Calculated properties

formula, symmetry, system, functional, remark, result
α-quartz SiO2, P3221, C on Si's site next to Ga on Si's site, DFT-r2SCAN, the host may rearrange around C_Si–Ga_Si(+1), (0/+) thermodynamic transition level above the valence band edge -0.05 eV
MgO5Te2, Pbcn, hydrogen interstitial, DFT-HSE06, -, (−/+) thermodynamic transition level above the valence band edge 2.19 eV; (−/+) thermodynamic transition level below the conduction band edge 1.18 eV
tetragonal SrHfO3, I4/mcm, Hf on Sr's site, r2SCAN with HSE06 band edges, "The perfect crystal gains by a distortion that a defect or a carrier set off in another calculation, so it is probably unstable at 0 K, and these numbers are for the undistorted form", (2−/−) thermodynamic transition level above the valence band edge 5.44 eV
ordered In0.25Ga0.75N, Cm, magnesium substituting for indium, DD-RSH-CAM, further charges may be stable, (−/0) thermodynamic transition level above the valence band edge 0.61 eV; (−/0) thermodynamic transition level below the conduction band edge 1.83 eV
h-BN, -, magnesium substituting for boron next to a missing boron atom, DFT-r2SCAN, Mg_B–v_B(-3) may not be converged; Mg_B–v_B(-4) may not be converged; Mg_B–v_B can rearrange into a lower defect, (4−/3−) thermodynamic transition level above the valence band edge 4.79 eV
HoLi3Sb2, P-3m1, "magnesium substituting for lithium, Wyckoff 2d, x = 1/3, y = 2/3, z = 0.15", r2SCAN with HSE06 band edges, 4f levels left out, (0/+) thermodynamic transition level above the valence band edge 0.13 eV; (0/+) thermodynamic transition level below the conduction band edge 0.01 eV
monoclinic O3Sc2, -, native oxygen interstitial, r2SCAN with HSE06 band edges, -, (+/2+) thermodynamic transition level above the valence band edge 0.77 eV; (+/2+) thermodynamic transition level below the conduction band edge 4.46 eV; (0/+) thermodynamic transition level above the valence band edge 0.86 eV; (0/+) thermodynamic transition level below the conduction band edge 4.37 eV; (2−/0) thermodynamic transition level above the valence band edge 2.24 eV; (2−/0) thermodynamic transition level below the conduction band edge 2.99 eV
C2CaO4, Pmna, "fluorine substituting for oxygen, Wyck. 4h, x/a = 0, y/b = 0.47, z/c = 0.18", DFT-HSE06, -, (0/+) thermodynamic transition level above the valence band edge 2.81 eV; (0/+) thermodynamic transition level below the conduction band edge 2.12 eV